{"formula": "hexagonal Y6FeCu3 intermetallic", "sg": "#174", "xc": "DFT (PBE)", "total magnetic moment [μB per formula unit]": 0.45}
{"formula": "MnFe3PtPd", "sg": "Pmm2", "xc": "vdW-DF", "remark": "another spin order may be lower", "total magnetic moment [μB per formula unit]": 12.80}
{"formula": "rhombohedral LaRuFe2O6 (lanthanum ruthenium iron oxide)", "sg": "#146", "xc": "WC", "remark": "another spin order may be lower", "total magnetic moment [μB per formula unit]": 1.0}
{"formula": "cubic Sc2CuIn intermetallic", "sg": "#225", "xc": "DFT (r2SCAN)", "total magnetic moment [μB per formula unit]": 0.00}
{"formula": "tetragonal Ta2CuLaO7Cl", "sg": "#123", "xc": "DFT (r2SCAN)", "remark": "other calculations of this phase find no net moment", "total magnetic moment [μB per formula unit]": 1.00}
{"formula": "triclinic Pd4Ni4PtFeMn2", "sg": "#1", "xc": "HSE12s", "remark": "another spin order may be lower", "total magnetic moment [μB per formula unit]": 17.12}
{"formula": "orthorhombic CdZn2F6 (cadmium zinc fluoride)", "sg": "#62", "xc": "DFT (r2SCAN)", "total magnetic moment [μB per formula unit]": 0.00}
{"formula": "MnNiP", "sg": "P-62m", "xc": "SCAN", "remark": "other calculations of this phase find no net moment", "total magnetic moment [μB per formula unit]": 2.82}
{"formula": "tetragonal FeIr2 intermetallic", "sg": "#141", "xc": "DFT (r2SCAN)", "total magnetic moment [μB per formula unit]": 0.00}
{"formula": "V5S8", "sg": "C2/m", "xc": "r²SCAN+rVV10", "total magnetic moment [μB per formula unit]": 0.00}
{"formula": "hexagonal PrPtPdIn intermetallic", "sg": "#186", "xc": "PBEsol+SOC", "remark": "another spin order may be lower", "total magnetic moment [μB per formula unit]": 2.13}
{"formula": "GdLaO3", "sg": "P3m1", "xc": "DFT (PBE)", "remark": "other calculations of this phase find no net moment", "total magnetic moment [μB per formula unit]": 7.0}
{"formula": "Ba3CoMnO6", "sg": "R-3c", "xc": "DFT (r2SCAN)", "remark": "another spin order may be lower", "total magnetic moment [μB per formula unit]": 3.99}
{"formula": "Hg3CdS4", "sg": "I-42m", "xc": "r²SCAN+rVV10", "total magnetic moment [μB per formula unit]": 0.00}
{"formula": "tetragonal NaLi4La3 intermetallic", "sg": "#123", "xc": "DFT (r2SCAN)", "total magnetic moment [μB per formula unit]": 0.00}
{"formula": "rhombohedral ScTiC2 (scandium titanium carbide)", "sg": "#166", "xc": "DFT (PBEsol)", "total magnetic moment [μB per formula unit]": 0.00}
{"formula": "triclinic PdFeSbO5", "sg": "#2", "xc": "r²SCAN+U+rVV10", "remark": "the magnetic order is undecided", "total magnetic moment [μB per formula unit]": 0.00}
{"formula": "orthorhombic Sc5Si6 (scandium silicide)", "sg": "#65", "xc": "DFT (r2SCAN)", "total magnetic moment [μB per formula unit]": 0.00}
{"formula": "Li2MoF6", "sg": "P312", "xc": "PBEsol+SOC", "remark": "another spin order may be lower", "total magnetic moment [μB per formula unit]": 1.99}
{"formula": "tetragonal AlNd2NO3", "sg": "#107", "xc": "DFT (PBEsol)", "remark": "other calculations of this phase find no net moment", "total magnetic moment [μB per formula unit]": 6.00}
{"formula": "orthorhombic NaNb2O4 (sodium niobium oxide)", "sg": "#58", "xc": "r²SCAN+rVV10", "total magnetic moment [μB per formula unit]": 0.00}
{"formula": "monoclinic MnFe3Ni6 intermetallic", "sg": "#11", "xc": "DFT (PBEsol)", "total magnetic moment [μB per formula unit]": 14.80}
{"formula": "trigonal barium aluminum tantalate (Ba2AlTaO6)", "sg": "#164", "xc": "hybrid DFT (HSE06)", "total magnetic moment [μB per formula unit]": 0.00}
{"formula": "tetragonal Li3CuMn2S4 (lithium copper manganese sulfide)", "sg": "#111", "xc": "DFT (PBE)", "total magnetic moment [μB per formula unit]": 0.00}
{"formula": "rhombohedral Zr3Co4Zn intermetallic", "sg": "#166", "xc": "r²SCAN+rVV10", "remark": "another spin order may be lower", "total magnetic moment [μB per formula unit]": 2.35}
{"formula": "reidite (ZrSiO4)", "sg": "I41/a", "xc": "DFT (PBEsol)", "total magnetic moment [μB per formula unit]": 0.00}
{"formula": "CaPbBi2Mn4Al2O16", "sg": "Pm", "xc": "r²SCAN+rVV10", "total magnetic moment [μB per formula unit]": 0.00}
{"formula": "orthorhombic chromium arsenate (CrAsO4)", "sg": "#74", "xc": "hybrid DFT (HSE06)", "remark": "the magnetic order is undecided", "total magnetic moment [μB per formula unit]": 1.00}
{"formula": "Li2PdPt", "sg": "R-3m", "xc": "DFT (r2SCAN)", "total magnetic moment [μB per formula unit]": 0.00}
{"formula": "triclinic Tl4OHCl3", "sg": "#1", "xc": "DFT (r2SCAN)", "total magnetic moment [μB per formula unit]": 0.00}
{"formula": "tetragonal TiTaMo4 intermetallic", "sg": "#123", "xc": "revTPSS", "total magnetic moment [μB per formula unit]": 0.00}
{"formula": "rhombohedral lead hafnate (PbHfO3)", "sg": "#161", "xc": "r²SCAN+rVV10", "total magnetic moment [μB per formula unit]": 0.00}